DFT results

At the r2SCAN+rVV10 level, CH8AsN3O4 (P21/c) shows a nearest neighbours (H–O) of 1.00 Å, a nearest neighbours (H–N) of 1.01 Å, a nearest neighbours (C–N) of 1.33 Å and a nearest neighbours (As–O) of 1.66 Å.

According to r2SCAN+rVV10, Br10 Co1 La6 (P-1) has a nearest neighbours (La–Co) of 2.54 Å and a nearest neighbours (La–Br) of 2.98 Å.

At the r²SCAN level, Al2 Cu2 S1 Se3 (C2) shows a nearest neighbours (Al–S) of 2.28 Å, a nearest neighbours (Cu–S) of 2.28 Å and a nearest neighbours (Al–Se) of 2.39 Å.

At the r²SCAN level, Fe1 Mn1 Ti4 (P4/mmm) shows a nearest neighbours (Ti–Mn) of 2.56 Å and a nearest neighbours (Ti–Fe) of 2.58 Å.

According to r²SCAN, Co1 Ge8 Y4 (Pmm2) has a nearest neighbours (Co–Ge) of 2.27 Å, a nearest neighbours (Ge–Ge) of 2.54 Å and a nearest neighbours (Y–Ge) of 2.98 Å.

At the r²SCAN level, Na2Pb2(CO3)3 (Amm2) shows a nearest neighbours (C–O) of 1.28 Å, a nearest neighbours (Na–O) of 2.37 Å and a nearest neighbours (Pb–O) of 2.55 Å.

At the r2SCAN+rVV10 level, Ba6Sb3IBr2 (C2/m) shows a nearest neighbours (Ba–Sb) of 3.39 Å, a nearest neighbours (Ba–Br) of 3.56 Å and a nearest neighbours (Ba–I) of 3.62 Å.

According to r²SCAN, Al3 C3 Mn4 V2 (C2/c) has a nearest neighbours (V–C) of 1.96 Å, a nearest neighbours (Mn–C) of 2.01 Å and a nearest neighbours (Mn–Al) of 2.65 Å.

According to r2SCAN+rVV10, C7H3KN2O6 (C2/c) has a nearest neighbours (C–H) of 1.08 Å, a nearest neighbours (O–N) of 1.22 Å, a nearest neighbours (C–O) of 1.25 Å, a nearest neighbours (C–C) of 1.39 Å and a nearest neighbours (K–O) of 2.61 Å.

According to r2SCAN+rVV10, Ca2 Cs3 I7 (I4/mmm) has a nearest neighbours (Ca–I) of 3.05 Å and a nearest neighbours (Cs–I) of 3.77 Å.

According to r²SCAN, La3CoGa3 (C2/m) has a nearest neighbours (Co–Ga) of 2.46 Å, a nearest neighbours (Ga–Ga) of 2.63 Å, a nearest neighbours (La–Co) of 2.97 Å and a nearest neighbours (La–Ga) of 3.18 Å.

According to r2SCAN+U, Ag1 Ni1 O6 Pd2 (C2/m) has a nearest neighbours (Ni–O) of 1.91 Å, a nearest neighbours (Pd–O) of 1.99 Å and a nearest neighbours (Ag–O) of 2.39 Å.

At the r²SCAN level, MgRuGe (P4/nmm) shows a nearest neighbours (Ru–Ge) of 2.48 Å and a nearest neighbours (Mg–Ge) of 2.76 Å.

At the r2SCAN+rVV10 level, C15H15NO (P21) shows a nearest neighbours (H–O) of 1.00 Å, a nearest neighbours (H–N) of 1.02 Å, a nearest neighbours (C–H) of 1.08 Å, a nearest neighbours (C–C) of 1.39 Å and a nearest neighbours (C–O) of 1.41 Å.

According to r²SCAN, LaGaO3 (I4/mcm) has a nearest neighbours (Ga–O) of 1.96 Å and a nearest neighbours (La–O) of 2.50 Å.

At the r²SCAN level, Ga2 Rh1 Sr1 (Pnma) shows a nearest neighbours (Ga–Ga) of 2.58 Å, a nearest neighbours (Rh–Ga) of 2.59 Å and a nearest neighbours (Sr–Rh) of 2.96 Å.